DFT results

CsZnAs (space group P-6m2) by PBEsol -> average electron effective mass 0.05 m_0
monoclinic SrLaCoRuO6 (space group Pc) by r2SCAN+U -> average electron effective mass 16.00 m_0